DFT results

Calculations on TiPdSb (F-43m, No. 216) with r2SCAN+rVV10 yield a cell volume V of 238.6 Å³ and a number of formula units Z of 4. Calculations on Ni2Sb2Te5 (P-3m1) with r2SCAN+rVV10 yield a conventional cell volume (63 atoms) of 1613 Å³. With DFT-r2SCAN, we obtain for RuPtCuAl (F-43m, No. 216) (remark: doubtful) a unit cell volume of 221.8 Å³ and a number of atoms in the cell of 16. With DFT-HSE06, we obtain for MgHgZnS3 (Imm2, No. 44) a volume of the unit cell of 273.0 Å³ and a number of formula units Z of 2. With DFT-PBEsol, we obtain for Hf3TiN3 (R3m) a cell volume (hexagonal axes, 21 atoms) of 259.6 Å³. Calculations on In3GaP2As2 (Pmm2) with DFT (LDA) yield a unit cell volume of 198.5 Å³ and a number of formula units Z of 1. With r2SCAN+rVV10, we obtain for NaMgAlIrO6 (P312, No. 149) a cell volume V (Z = 1) of 124.1 Å³. Calculations on brannerite-type CuV2O6 (C2/m, No. 12) with DFT-PBEsol (remark: not the ground state) yield a conventional cell volume (18 atoms) of 192.0 Å³. Calculations on ordered Mg0.8Cd0.2Se (R3m, No. 160) with PET-MAD-S 1.6 (machine-learned potential) yield a conventional cell volume (hexagonal axes, 30 atoms) of 806.0 Å³ and a volume per atom of 26.87 Å³. Calculations on CdAt2 (C2/m, No. 12) with r2SCAN+rVV10 yield a cell volume of 464.0 Å³ and a number of atoms in the cell of 12. With r2SCANh, we obtain for YAlB2O6 (R-3, No. 148) a unit cell volume (hexagonal axes) of 289.9 Å³, a number of atoms in the cell of 30 and a volume per atom of 9.664 Å³. With optB86b-vdW, we obtain for InCl3 (C2/m) a conventional cell volume of 426.7 Å³ and a number of atoms in the cell of 16. With mBEEF, we obtain for Zr3Cu2 (I4/mmm, No. 139) a unit-cell volume of 182.7 Å³ and a number of atoms in the cell of 10. Calculations on CoPSe (Pmn21, No. 31) with vdW-DF-cx yield a cell volume (Z = 2) of 90.41 Å³ and a volume per atom of 15.07 Å³. Calculations on SbSBr (Pnma) with r2SCAN+D4 yield a conventional cell volume of 326.3 Å³ and a number of atoms in the cell of 12. With DFT-r2SCAN, we obtain for Zr6In2N (P4/mmm, No. 123) a unit cell volume (Z = 1) of 181.5 Å³. Calculations on ordered Hg0.5Cd0.5O (R-3m, No. 166) with DFT-r2SCAN yield a volume of the unit cell (hexagonal axes, 12 atoms) of 197.0 Å³ and a volume per atom of 16.42 Å³. With DFT-PBEsol, we obtain for BaIrPdO6 (P312) a cell volume (Z = 1) of 134.0 Å³. Calculations on Nd4Zr3TiO14 (R-3m) with DFT-r2SCAN yield a cell volume (hexagonal axes) of 897.6 Å³ and a number of formula units Z of 3. Calculations on LaIrGe3 (I4mm, No. 107) with DFT-r2SCAN yield a unit cell volume of 199.9 Å³, a number of formula units Z of 2 and a volume per atom of 19.99 Å³. Calculations on Nb2Mo2CN3 (Pm, No. 6) with r2SCAN+D3(BJ)-ATM yield a unit cell volume of 83.86 Å³ and a number of atoms in the cell of 8. Calculations on Ca2O2Br2Cl (Cm, No. 8) with DFT-r2SCAN yield a unit cell volume (Z = 2) of 320.5 Å³ and a volume per atom of 22.89 Å³. With DFT-r2SCAN, we obtain for CsRbNb2O6 (C2/m) a conventional cell volume of 686.8 Å³, a number of formula units Z of 4 and a volume per atom of 17.17 Å³. Calculations on ordered ZnS0.5Se0.5 (P4/nmm, No. 129) with DFT (LDA) yield a cell volume of 133.7 Å³, a number of atoms in the cell of 8 and a volume per atom of 16.71 Å³. With DFT-r2SCAN, we obtain for Nb4MoNi (P4/mmm, No. 123) a cell volume V of 98.12 Å³, a number of atoms in the cell of 6 and a volume per atom of 16.35 Å³. Calculations on Fe5Pb (Cmmm) with DFT-PBEsol yield a cell volume V of 156.5 Å³ and a number of atoms in the cell of 12. Calculations on SnSb2S2Te2 (R3m, No. 160) with r2SCAN+rVV10 yield a conventional cell volume (hexagonal axes, Z = 3) of 594.1 Å³. With DFT-HSE06, we obtain for VW3Co4Ge4 (Pm) a cell volume V (Z = 1) of 154.9 Å³ and a volume per atom of 12.90 Å³. Calculations on C2GeSi5 (Pmm2, No. 25) with DFT-HSE06 yield a conventional cell volume of 121.0 Å³ and a number of formula units Z of 1. Calculations on alpha-Zn2V2O7 (C2/c, No. 15) with DFT-r2SCAN yield a unit cell volume of 579.5 Å³ and a number of atoms in the cell of 44. With DFT-PBE, we obtain for YGa3N4 (Pm, No. 6) a unit cell volume of 106.5 Å³ and a number of formula units Z of 1. Calculations on BaGd2O4 (Pnma, No. 62) with DFT-r2SCAN yield a cell volume (28 atoms) of 452.2 Å³.